At the DFT (r2SCAN) level, FrIn(SO4)2 in C2/m shows an energy above the convex hull of 0.0 meV/atom, a density ρ of 4.39 g/cm³ and a SOC-corrected formation energy of -1.754 eV per atom.

According to DFT (r2SCAN), holmium thiophosphate (HoPS4) in I41/acd (evaluated at temperature T = 300 K) has a median phonon mean free path for heat conduction of 52 nm, a median group velocity of heat-carrying phonons of 2.4 km s⁻¹ and a median τ of heat-carrying phonons of 20 ps.

At the r²SCAN with spin–orbit coupling level, C9H7BrCl3N3 in P21 shows a spin splitting of the valence band of 0.00 meV and a CB spin splitting of 0.00 meV.

At the hybrid DFT (HSE06) level, CuZn2AlS4 in I-42m shows a calculated direct band gap of 3.09 eV.

At the DFT (r2SCAN) level, La2Ge3 in Immm shows an unscreened Drude ħω_p of 2.80 eV, a minimum unscreened plasma energy over polarizations of 2.29 eV, a lowest-energy plasmon of 13.57 eV, a Q_LSP (−ε′/ε″) at 633 nm of 0.04, a solar absorptance of an opaque sample of 44 % and a visible light transmission (VLT) through a 10 nm film of 22 %.

At the DFT (r2SCAN) level, Ca2NiN2 in I4/mmm shows a NN Ni–N separation of 1.74 Å and a NN Ca–N separation of 2.45 Å.

At the DFT (r2SCAN) level, Mn2Ga in Pnma shows a Fermi-level DOS projected onto Mn 3d orbitals (per eV per Mn atom) of 0.62, a Fermi-level DOS projected onto Ga 4s orbitals (per eV per Ga atom) of 0.041 and a Fermi-level DOS projected onto Ga 4p orbitals (per eV per Ga atom) of 0.28.

At the DFT (r2SCAN) level, PbInIO6 in P312 shows an energy above the convex hull of 0.0 meV/atom, a cohesive energy of 3.61 eV per atom, a density ρ of 6.72 g/cm³ and a SOC-corrected formation energy of -0.949 eV per atom.